In3AsP2 in Cc by HSE06+SOC → undoped conductivity over relaxation time (600 K) 0.00017 ×10¹⁸ per Ω m s, undoped conductivity over relaxation time (900 K) 0.0088 ×10¹⁸ per Ω m s
strontium hafnium selenide (Sr2HfSe4) in Pbam by r²SCAN+rVV10 → electrons per atom (filled shells, Hf 5d) 2.5, electrons per atom (filled shells, Se 4p) 5.0, band centre from the valence band top (filled shells, Se 4p) -2.10 eV
gadolinium palladium antimonide (Gd3Pd6Sb5) in Pmmn by DFT-r2SCAN → sizes of spin moments (with spin-orbit coupling, Gd) 7.09 μB, net spin moment (with spin-orbit coupling) 7.17 μB per formula unit
C3H3KN10O2 in P-1 by r²SCAN+rVV10 → electrons per atom (filled shells, K 3p) 6.0, band centre from the valence band top (filled shells, K 3p) -11.77 eV, electrons per atom (filled shells, C 2p) 2.0, band centre from the valence band top (filled shells, C 2p) -6.10 eV, electrons per atom (filled shells, O 2p) 4.8, band centre from the valence band top (filled shells, O 2p) -3.48 eV
palladium gold antimonide (Pd8AuSb2) in C2/m by DFT-r2SCAN → reflectance (450 nm) 53 %, reflectance (550 nm) 56 %, reflectance (633 nm) 59 %, reflectance (650 nm) 60 %
Hf-Co-Ga compound HfCo4Ga in F-43m by DFT-r2SCAN → site moments (Hf) -0.30 μB, site moments (Co) 1.75 μB, site moments (Ga) 0.03 μB
BaYCuFeO5 in P4mm by r²SCAN+U → vibrational free energy (50 K) 55 meV/atom, vibrational free energy (100 K) 53 meV/atom, vibrational free energy (200 K) 42 meV/atom, vibrational free energy (298 K) 23 meV/atom, vibrational free energy (600 K) -75 meV/atom, vibrational free energy (1000 K) -261 meV/atom
La-Cu-Sn compound LaCu2Sn2 in P4/nmm by DFT-r2SCAN → unscreened plasma energy of free electrons 4.47 eV, least unscreened plasma energy over polarisations 3.61 eV, lowest plasmon 13.19 eV, plasmonic quality −ε1/ε2 at 633 nm 0.02, sunlight absorbed by an opaque piece 42 %, daylight through a 10 nm film 25 %